## Mg₅Ag₃ intermetallic (No. 139)
r2SCAN results
resistivity–mean free path product along the worst axis: 13.3 ×10⁻¹⁶ Ω m²

## TiRu7O16 (Immm)
r2SCAN results
resistivity–mean free path product along the worst axis: 35.0 ×10⁻¹⁶ Ω m²
degree of spin polarization of the current: -18 %

## Sr₃Ga₃Al₈ intermetallic (No. 71)
r2SCAN results
resistivity–mean free path product along the worst axis: 20.8 ×10⁻¹⁶ Ω m²

## La2Cu4ZnGa3 (P-4m2)
r2SCAN results
resistivity–mean free path product along the worst axis: 20.4 ×10⁻¹⁶ Ω m²

## Pt₁₂AgSn₃ intermetallic (No. 123)
r2SCAN results
resistivity–mean free path product along the worst axis: 34.2 ×10⁻¹⁶ Ω m²

## cesium rhenium chloride CsReCl₆ (No. 148)
r2SCAN+rVV10 results
resistivity–mean free path product along the worst axis: 136 ×10⁻¹⁶ Ω m²
degree of spin polarization of the current: 100 %

## Cu₂ZnGa intermetallic (No. 59)
r2SCAN results
resistivity–mean free path product along the worst axis: 10.8 ×10⁻¹⁶ Ω m²

## lanthanum gold germanide La₂AuGe₃ (No. 44)
r2SCAN results
resistivity–mean free path product along the worst axis: 31.7 ×10⁻¹⁶ Ω m²

## UCoGa₅ intermetallic (No. 123)
r2SCAN results
resistivity–mean free path product along the worst axis: 20.6 ×10⁻¹⁶ Ω m²

## yttrium nickel selenide Y₇Ni₂Se₂ (No. 44)
r2SCAN results
resistivity–mean free path product along the worst axis: 99.5 ×10⁻¹⁶ Ω m²
degree of spin polarization of the current: 26 %

## scandium palladium phosphide Sc₂Pd₈P (No. 71)
r2SCAN results
resistivity–mean free path product along the worst axis: 34.5 ×10⁻¹⁶ Ω m²

## Ti4RhC2S (P-6m2)
r2SCAN results
resistivity–mean free path product along the worst axis: 58.1 ×10⁻¹⁶ Ω m²